Calculated properties

With MGGAC, we obtain for a (100) thin film of PdAu₄In (≈9-Å-thick layer with the outermost Au substituted by Ag, indices in the ordered crystal's lattice basis) (remark: doubtful) a density of states within about 0.2 eV of the Fermi level of 0.458 states/eV per atom.
Calculations on HfZrGeSe₆ (P3m1) with LDA yield a density of states within about 0.2 eV of the Fermi level of 0.374 states/eV per atom.
Calculations on PtAg₃ (Pm3̄m) (ε_[111] = +3%, uniaxial) with LDA yield a density of states within about 0.2 eV of the Fermi level of 0.309 states/eV per atom.
Calculations on TiTa₂N (P4/nmm) with SCAN yield a density of states within about 0.2 eV of the Fermi level of 0.561 states/eV per atom.
Calculations on Tl₂PBi (I4̄2d) with optB88-vdW yield a density of states within about 0.2 eV of the Fermi level of 0.152 states/eV per atom.
With HISS, we obtain for Ta₂MoWC₂ (P3m1) a density of states within about 0.2 eV of the Fermi level of 0.314 states/eV per atom.
With vdW-DF-cx, we obtain for Fe₅In (Cmmm) a density of states within about 0.2 eV of the Fermi level of 0.862 states/eV per atom, a spin polarisation near the Fermi level of -32.94 % and a largest spin moment on one atom of 2.447 μB.
Calculations on SrGaSi (P6̄m2) with PBEsol yield a density of states within about 0.2 eV of the Fermi level of 0.371 states/eV per atom, a mean Fermi velocity of 6.212 10⁵ m/s, a Drude plasma energy (mean over directions) of 4.181 eV, a Drude plasma energy (in the basal plane) of 4.623 eV, a Drude plasma energy (along c) of 3.115 eV and a resistivity times mean free path, ρλ (mean over directions) of 18.72 10⁻¹⁶ Ω m².
With r2SCAN+rVV10+SOC, we obtain for a Hf₂WSi₂(100) slab (P4/mbm) (thickness t = 13.2 Å) a density of states within about 0.2 eV of the Fermi level of 0.586 states/eV per atom.
Calculations on BaLuB₂O₆ (R3̄) with OFR2 yield a density of states within about 0.2 eV of the Fermi level of 0.786 states/eV per atom.
Calculations on Co₄PdCu (P6̄) with r2SCAN yield a density of states within about 0.2 eV of the Fermi level of 0.728 states/eV per atom, a spin polarisation near the Fermi level of -62.58 % and a largest spin moment on one atom of 1.951 μB.
Calculations on Ti₄Zn (I4/mmm) (under biaxial strain of +2.4% in the (100) plane) with HSE06 yield a density of states within about 0.2 eV of the Fermi level of 0.804 states/eV per atom, an energy relative to the unstrained cell of 14.66 meV/atom and a mean in-plane stress, positive in tension of 5.608 GPa.
Calculations on Au₅Sn (R32) (under +1.5% shear between [0001] and [11̄00]) with MS-PBEl yield a density of states within about 0.2 eV of the Fermi level of 0.265 states/eV per atom and a shear stress of 0.525 GPa.
With HSE06, we obtain for NpSbTe (P4/nmm) a density of states within about 0.2 eV of the Fermi level of 0.153 states/eV per atom, a spin polarisation near the Fermi level of -16.57 % and a largest spin moment on one atom of 3.776 μB.
With MS1, we obtain for a (001) thin film of ZrWSi (≈8-Å-thick layer with the outermost Zr substituted by Ti, indices in the ordered crystal's lattice basis) a density of states within about 0.2 eV of the Fermi level of 0.642 states/eV per atom.
Calculations on In3AlN3Sb (Pm) with optB88-vdW yield a density of states within about 0.2 eV of the Fermi level of 0.189 states/eV per atom.
Calculations on LaAu₂AgZn₂ (P3̄m1) (lattice fixed to that of SrAu₂AgZn₂) with PBEsol+D3 yield a density of states within about 0.2 eV of the Fermi level of 0.528 states/eV per atom.
Calculations on Zr₂MoGe₂ (P4/mbm) (under biaxial strain of +1% in the (100) plane) with vdW-DF3-opt1 (remark: doubtful: the k-mesh, or the interpolation on it, may be too coarse) yield a density of states within about 0.2 eV of the Fermi level of 0.312 states/eV per atom.
Calculations on the (110) surface of TaAu (P4/mmm) (12.2 Å film) with HSE06 yield a density of states within about 0.2 eV of the Fermi level of 0.609 states/eV per atom.
Calculations on Ta₄Al (I4/m) with r2SCAN+D3(BJ) yield a density of states within about 0.2 eV of the Fermi level of 0.700 states/eV per atom.
Calculations on a CaLaNiCu(010) slab (Amm2) (thickness t = 3.9 Å) with HSE06 (remark: doubtful) yield a density of states within about 0.2 eV of the Fermi level of 0.713 states/eV per atom.
Calculations on a (101̄0) thin film of Sc₃Pt₂Ga₃ (~12 Å thick, indexed on the ordered crystal's axes) with r2SCAN yield a density of states within about 0.2 eV of the Fermi level of 0.503 states/eV per atom.
Calculations on a Hf₂RuAu₆(001) slab (C2/m) (thickness t = 6.2 Å) with LDA yield a density of states within about 0.2 eV of the Fermi level of 0.706 states/eV per atom.
With HSE06, we obtain for Ba2SrCa (Cmm2) a density of states within about 0.2 eV of the Fermi level of 0.973 states/eV per atom.